Computed values

1. ZrGeSi2O8 (space group P3m1): MACE-MPA-0 (machine-learned potential) conventional cell volume (12 atoms) 257.9 Å³
2. LuH2O2Cl (space group P21/m): PET-MAD-S 1.6 (machine-learned potential) conventional cell volume 136.4 Å³, number of atoms in the cell 12, volume per atom 11.36 Å³
3. Ag6Cr2O8BrCl (space group P4mm): PBEsol+U conventional cell volume 285.1 Å³, number of atoms in the cell 18
4. AgCu2BiSe4 (space group Fmm2): HSE06 conventional cell volume 805.4 Å³, number of formula units Z 4